First-principles data

We ran r2SCAN on Hg$_6$Se$_5$Te (space group P$\bar{3}$m1) and found that its cell volume V (12 atoms) is 294.2 Å³ and its volume per atom is 24.52 Å³.

We ran PBE on TaNb2C3 (space group Immm) and found that its cell volume V is 135.0 Å³ and its number of formula units Z is 2.

When Zr$_2$CN (space group P4/mmm) is calculated with r2SCAN, the cell volume V is 50.20 Å³ and the number of atoms in the cell is 4.

We ran SevenNet-0 (machine-learned potential) on intermetallic CoNiRu (space group P3m1) and found that its cell volume V (Z = 1) is 36.52 Å³.

We ran r2SCAN on Fe2ErSi2 (space group I4/mmm) and found that its cell volume V is 152.8 Å³ and its number of formula units Z is 2.

When MgF$_2$ (magnesium fluoride) (space group Pbcn) is calculated with r2SCAN, the cell volume V is 128.4 Å³ and the number of formula units Z is 4.

We ran r2SCAN on Mg$_2$TiGeN$_4$ (space group Pmn2$_1$) and found that its cell volume V (Z = 2) is 193.0 Å³.

We ran r2SCAN on the tin lead germanide SnPb$_3$Ge$_4$ (space group P3m1) and found that its cell volume V (8 atoms) is 247.8 Å³.

We ran r2SCAN on intermetallic FeBi$_2$ (space group Pnnm) and found that its cell volume V is 151.4 Å³, its number of formula units Z is 2 and its volume per atom is 25.24 Å³.

We ran PBE on nickeline (nickel arsenide) (space group P6$_3$/mmc) and found that its cell volume V (Z = 2) is 58.19 Å³ and its volume per atom is 14.55 Å³.

When the scandium tungsten nitride ScW$_2$N$_5$ (space group Cm) is calculated with r2SCAN, the cell volume V (160 atoms) is 2229 Å³.

We ran r2SCAN on Mn$_2$N (dimanganese nitride) (space group C2/m) and found that its cell volume V (Z = 2) is 66.24 Å³.